Computed values

We ran r2SCAN meta-GGA on potassium metaborate (space group R-3c) and found that its average atomic basin volume of potassium from Bader analysis is 19.0 Å^3, its average atomic basin volume of boron from Bader analysis is 1.8 Å^3 and its average atomic basin volume of oxygen from Bader analysis is 18.0 Å^3.